Task: estimate the GGA-PBEsol result for MnTe (space group F-43m) ((111) plane strained biaxially by -1.5%).
Answer: energy relative to the unstrained cell 2.378 meV/atom and mean in-plane stress, positive in tension -0.776 GPa

Q: What does r²SCAN give for CoTlCl3 (space group P63/mmc) ((10-10) plane strained biaxially by -1.6%) (remark: doubtful: the cells may be in different spin or electronic states, so their differences needn't come from the stated change)?
A: The energy relative to the unstrained cell is 0.761 meV/atom and the mean in-plane stress, positive in tension is -0.625 GPa.